| Formula | Symmetry | Theory | Result |
|---|---|---|---|
| KCe(NH2)4 | C2/c, #15 | DFT-r2SCAN | net moment 1.00 μB per formula unit |
| Ca3Y7Co9RuC10 | P2, #3 | DFT-r2SCAN | magnetic moment 0.00 μB/formula unit |
| GdPt2In7 | I4/mmm | DFT-r2SCAN | net moment 0.00 μB per formula unit |
| Ti2FeCo3Si2 | Pn-3m, #224 | DFT-r2SCAN | total magnetic moment per formula unit 3.00 μB |
| La3AuN | Pnma, #62 | r2SCAN+rVV10 | total spin moment per formula unit 0.00 μB |
| K2NiF4-type calcium orthogermanate | - | DFT-HSE06 | total spin moment per formula unit 0.00 μB |
| gamma-LiFeO2 | I41/amd | r2SCAN+U | magnetic moment 0.00 μB/formula unit |
| Rb3RuOF5 | I4mm, #107 | DFT-r2SCAN | total magnetic moment per formula unit 0.00 μB |
| LiBO2 (lithium metaborate) | Pca2_1, #29 | DFT-r2SCAN | magnetic moment per formula unit 0.00 μB |
| BaSe3 (barium triselenide) | P-42_1m, #113 | DFT-HSE06 | magnetic moment per formula unit 0.00 μB |
| Ba4SrPa3O12 | Im-3m, #229 | DFT-r2SCAN | net moment 0.33 μB/formula unit |
| Co6BeSi12 | Cm, #8 | DFT-r2SCAN | total magnetic moment 0.00 μB per formula unit |
| Na3TaS4 | I-43m | r2SCAN+rVV10 | net magnetic moment 0.00 μB/formula unit |
| Y3ThBi4 | Cmmm, #65 | r2SCAN+rVV10 | net magnetic moment per formula unit 0.00 μB |
| KBaTeBr | P3m1, #156 | vdW-DF-cx | net magnetic moment per formula unit 0.00 μB |
| Li2PtO6H6 | P-31m, #162 | r2SCAN+rVV10 | net magnetic moment 0.00 μB/formula unit |